DFT results

[r²SCAN] RhTeS (space group P2₁/c, #14): unit cell volume (Z = 4) = 240.1 Å³
[GGA-PBE] InGaAsSb (space group R3m, #160): unit cell volume (hexagonal axes, 12 atoms) = 356.3 Å³
[AM05] zinc-blende SiGe (space group F-43m): unit cell volume = 172.1 Å³, number of formula units Z = 4, volume per atom = 21.51 Å³
[r²SCAN] V₈CrW₃ (space group C2/m, #12): unit cell volume = 330.6 Å³, number of formula units Z = 2, volume per atom = 13.78 Å³
[GGA-PBE] TaVS₅ (space group Pm, #6): unit cell volume (7 atoms) = 155.5 Å³
[DFT-LDA] Li₂BaMg₂Ge₂ (space group R3̄m, #166): unit cell volume (hexagonal axes) = 453.4 Å³, number of formula units Z = 3
[r²SCAN+rVV10] BiAlSe₂F₄ (space group C2/m, #12): unit cell volume (Z = 8) = 1115 Å³
[DFT-LDA] CsAlO₂ (space group Fd3̄m, #227): unit cell volume = 523.6 Å³, number of formula units Z = 8
[r²SCAN+rVV10] AgZnInSe3 (space group Cc): unit cell volume = 619.0 Å³, number of formula units Z = 4
[PET-OMat-S (machine-learned potential)] K2ThPbSeS3 (space group Pm): unit cell volume = 239.9 Å³, number of formula units Z = 1
[r²SCAN] Cr₂ZrTi₂CN₄ (space group Imm2, #44): unit cell volume = 200.2 Å³, number of formula units Z = 2
[r²SCAN] ZrGa₃ (space group I4/mmm, #139): unit cell volume (Z = 2) = 137.5 Å³
[PET-OMat-S (machine-learned potential)] CdHgZn₂Te₄ (space group Pm, #6): unit cell volume = 264.0 Å³, number of formula units Z = 1
[MS0] RbSrMg4 (space group F-43m): unit cell volume (Z = 4) = 816.3 Å³
[r²SCAN] Zn₂In₂RhVO₉ (space group Cmcm, #63): unit cell volume (60 atoms) = 684.0 Å³
[HISS] BaRu2GeAs (space group I4mm): unit cell volume = 206.8 Å³, number of formula units Z = 2
[r²SCAN+rVV10] RbAu2Br6Cl (space group Cc): unit cell volume = 1241 Å³, number of atoms in the cell = 40
[r²SCAN+U] IrV₂O₆ (space group P3̄1m, #162): unit cell volume (Z = 1) = 88.47 Å³
[HSE] LaSr₃Pd (space group I4mm, #107): unit cell volume (10 atoms) = 448.5 Å³
[PBE+D3] AlN: unit cell volume (4 atoms) = 42.10 Å³
[r²SCAN] RbLaS₂ (space group R3̄m, #166): unit cell volume (hexagonal axes, 12 atoms) = 370.1 Å³
[r²SCAN+U] CoF₃ (space group I4/m, #87): unit cell volume = 412.8 Å³, number of formula units Z = 8
[r²SCAN+rVV10] HOF (space group P2₁2₁2₁, #19): unit cell volume (Z = 4) = 107.5 Å³, volume per atom = 8.960 Å³
[DFT-LDA] Au₂AgPdIn₂ (space group C2, #5): unit cell volume (Z = 2) = 206.5 Å³
[WC] HfNiCuIn (space group F4̄3m, #216): unit cell volume = 245.2 Å³, number of atoms in the cell = 16
[r²SCAN+rVV10] Li₂BaSnTe₄ (space group I4̄2m, #121): unit cell volume = 531.4 Å³, number of atoms in the cell = 16, volume per atom = 33.21 Å³
[PET-OMAD-S (machine-learned potential)] In₂Ga₂AsP₃ (space group P3m1, #156): unit cell volume = 187.2 Å³, number of formula units Z = 1
[r²SCAN+SOC] SrCaLa2Au (space group P4/mmm): unit cell volume (Z = 1) = 207.3 Å³, volume per atom = 41.46 Å³
[PET-OMAD-S (machine-learned potential)] Be₂SnGePAs₃ (space group P1, #1): unit cell volume = 161.0 Å³, number of atoms in the cell = 8
[r²SCAN] In5P2As3 (space group Cm): unit cell volume = 547.2 Å³, number of atoms in the cell = 20
[GGA-PBEsol] InGaSb₂ (space group Pmn2₁, #31): unit cell volume = 251.9 Å³, number of formula units Z = 2
[r²SCAN+rVV10] Mg4Pd5Sb4 (space group P-43m): unit cell volume = 253.1 Å³, number of formula units Z = 1